[PBEsol, Reuss's bound at 300 K] Ni-Cu-Zn compound NiCu2Zn [P4/mmm, #123]: PBEsol Reuss bulk modulus K_R at 300 K = 160.6 GPa